DFT results

With r2SCAN, we obtain for MgPt in P213 a net magnetization of 0.00 Bohr magnetons per atom.
With r2SCAN, we obtain for Ba3 Si1 Sn3 Sr1 in C2/m a net magnetization of 0.00 Bohr magnetons per atom.
Calculations on Ga2 Ge1 S1 in I-42d with r2SCAN yield a net magnetization of 0.00 Bohr magnetons per atom.
Calculations on Co3 Fe2 Ir1 Si2 in P-4m2 with r2SCAN yield a net magnetization of 1.46 Bohr magnetons per atom.
With r2SCAN+rVV10, we obtain for Ba1 Bi1 Pd1 in P-6m2 a net magnetization of 0.00 Bohr magnetons per atom.
Calculations on Cl2 Mg1 Mo1 Te2 in P3m1 with rev-vdW-DF2 yield a net magnetization of 0.00 Bohr magnetons per atom.
Calculations on KF2 in R-3m with r2SCAN+rVV10 yield a net magnetization of 0.33 Bohr magnetons per atom.
With r2SCAN+U, we obtain for Na2 O5 Si1 V1 in P4/nmm a net magnetization of 0.00 Bohr magnetons per atom.